Simulation summary

At the r²SCAN level, Mn3FeNi4 (P4/mmm) (remark: another spin order may be lower) shows a total spin moment of 17.98 μB per formula unit.
According to r2SCAN+U, CrOF (P21/c) has a net magnetic moment of 0.00 μB/formula unit.
At the r2SCAN+rVV10 level, LaAsO4 (P21/c) shows a total spin moment per formula unit of 0.00 μB.
According to r2SCAN+U, CuWO4 (I41/a) has a total magnetic moment per formula unit of 0.00 μB.
At the r²SCAN level, TmIn3 (Pm-3m) (remark: 4f moments left out) shows a magnetic moment per formula unit of 0.00 μB.
At the HSEsol level, AgCrSeTe (Cm) (remark: another spin order may be lower) shows a total magnetic moment of 3.0 μB per formula unit.
According to HSE06, EuHg (R-3m) (remark: another spin order may be lower) has a magnetic moment of 7.54 μB/formula unit.
According to r2SCAN+U, Sr2CoPdO5 (Cmc21) has a magnetic moment of 0.00 μB per formula unit.
According to r2SCAN+U, Na6NiCl8 (Fm-3m) has a magnetic moment per formula unit of 0.00 μB.
According to r2SCAN+rVV10, Bi3ScSe6 (P21/m) has a magnetic moment per formula unit of 0.00 μB.
At the r²SCAN level, Ni2SnGe (Pmn21) shows a total spin moment of 0.00 μB/formula unit.
At the r²SCAN level, BaB2MnO6 (R-3c) (remark: another spin order may be lower) shows a magnetic moment per formula unit of 3.0 μB.
According to r²SCAN, GeNbO4 (I41/amd) has a net magnetic moment of 0.00 μB/formula unit.
According to r²SCAN, Mn3Co2 (P4132) has a net moment of 10.6 μB per formula unit.
According to HSE06, TcO3 (Pm-3m) has a net magnetic moment of 0.2 μB/formula unit.
At the HSE06+D3 level, Sn5Te6 (R-3m) shows a net moment per formula unit of 0.00 μB.
According to r²SCAN, Co2B (I4/mcm) has a total magnetic moment per formula unit of 2.7 μB.
According to r2SCAN0, LiCrSe2 (P-3m1) has a total magnetic moment per formula unit of 3.0 μB.
At the HSE06+D3 level, CdIn2GeAs4 (I-42m) shows a net moment per formula unit of 0.00 μB.
According to r2SCAN+U, Na2FeO3 (Fddd) has a magnetic moment per formula unit of 0.00 μB.
At the HSE06 level, HfVS2Te2 (P-6m2) (remark: another spin order may be lower) shows a net magnetic moment of 1.02 μB/formula unit.
At the PBE level, MnTe (I-4m2) shows a net moment of 0.00 μB per formula unit.
At the r²SCAN level, Ru2VIn (P4/mmm) shows a net moment of 0.00 μB per formula unit.
According to r2SCANh, Ag8Cd4Si4SeS15 (Cm) has a total magnetic moment per formula unit of 0.00 μB.
At the r²SCAN level, CaNbO4 (P21/c) shows a net moment per formula unit of 0.00 μB.
According to r²SCAN, MnAl3 (I4/mmm) has a net magnetic moment per formula unit of 0.00 μB.
According to r2SCAN+rVV10, NaLi3Sr2S4 (P3m1) has a total magnetic moment per formula unit of 0.00 μB.
At the r²SCAN level, Ti6BeAs2 (P-62m) shows a net magnetic moment per formula unit of 0.00 μB.
According to r²SCAN, Sr(IO3)2 (P21) has a net moment per formula unit of 0.00 μB.
At the r²SCAN level, Ba3(AsO4)2 (R-3m) shows a net magnetic moment per formula unit of 0.00 μB.
According to r2SCAN+D3(BJ), MnRuSe2 (P-4m2) (remark: doubtful; other calculations of this phase find no net moment) has a net moment per formula unit of 2.09 μB.
At the r²SCAN level, InGa2TiP4 (P-42m) (remark: another spin order may be lower) shows a net moment of 1.00 μB/formula unit.